DFT results

Compound; Symmetry; Functional; Result
Ba3Ga2TiO8; P-3m1; r2SCAN; "number of electrons in occupied 5p states per Ba atom 5.9; Ba 5p-band center vs. VBM (occupied states) -10.67 eV; number of electrons in occupied 4s states per Ga atom 0.5; Ga 4s-band center vs. VBM (occupied states) -5.54 eV; number of electrons in occupied 4p states per Ga atom 0.8; Ga 4p-band center vs. VBM (occupied states) -3.12 eV"
Fr₂MnCl₆; Fm-3m; r2SCAN+U+rVV10; "number of electrons in occupied 3d states per Mn atom 5.0; Mn 3d-band center vs. VBM (occupied states) -3.66 eV; number of electrons in occupied 3p states per Cl atom 5.5; Cl 3p-band center vs. VBM (occupied states) -1.33 eV"